crystal	symmetry	case	method	remark	formation energy per atom [eV/atom]
Mn4Rh2IrGa	I-4m2	-	r2SCAN	-	-0.38
PbGe9Si2	P3m1	-	r2SCAN	-	0.11
Y3MoN5	P21/c	-	r2SCAN	-	-1.49
ScZrMnCo3	R3m	-	r2SCAN	-	-0.26
silver aluminium diselenide	Pmn21	-	r2SCAN	-	-0.63
CaYAu2	P4/mmm	-	r2SCAN	-	-0.87
BaMn2O4	P21/m	-	r2SCAN	-	-2.42
CsUPuO6	Imma	-	r2SCAN+U	-	-2.98
K2CdSiO4	I-4	-	r2SCAN	-	-2.21
Zn2SnPbPBi2Sb	P1	1 + 1 superlattice	SCAN+rVV10	doubtful: it includes the strain energy of another functional's geometry	0.03
Ag4Au3Sn2	C2/m	-	r2SCAN	-	0.00
Mn2FeCoAs8	C2/m	-	r2SCAN	doubtful: it relaxed to a cell whose proportions differ from the given one's by over 8%	-0.22
LiCu2F6	P321	-	r2SCAN	-	-2.05
Te2S	C2	-	r2SCAN	-	0.03
Sc2WMo	P4mm	-	SCAN	doubtful: it includes the strain energy of another functional's geometry	0.05
ScIn2YN4	R3m	-	MACE-MPA-0 (machine-learned potential)	-	-0.75